{"compound": "Ba2YFeO5", "space_group": "P2_1/c, No. 14", "method": "r2SCAN", "unit cell volume [Å³]": 599.0, "number of atoms in the cell": 36}
{"compound": "PbTiCSe", "space_group": "P3m1, No. 156", "method": "rev-vdW-DF2", "unit cell volume (Z = 1) [Å³]": 82.86, "volume per atom [Å³]": 20.71}